First-principles data

- cubic ZnTe, shear strain of +2.25% between the [001] and [110] directions: DFT (r2SCAN) ε_s 10.5 [lab value: unstrained ZnTe (zincblende, F-43m): static permittivity 10.4]
- Sr5(AsO4)3Cl in P63/m: DFT (r2SCAN) ε_s 10.1
- Ca2Mg5Si8O22(OH)2 in C2/m: PBE0 ε_s 6.6 [lab value: static permittivity 8 (tremolite, 298 K)]
- LiMg2AlTe4 in I-42m, at 1.5 GPa: DFT (r2SCAN) ε_s 7.3
- beta-Al2TiO5 in Cmcm: r2SCAN+D3(BJ) ε_s 13.8
- orthorhombic Li5NBr2 in Immm: DFT (r2SCAN) ε_s 7.7
- monoclinic C3H5N5O3Zn in Cc: r2SCAN and r2SCAN+rVV10 ε_s 5.2
- orthorhombic CaHf2TeO8 in Cmmm: DFT (r2SCAN) ε_s 15.6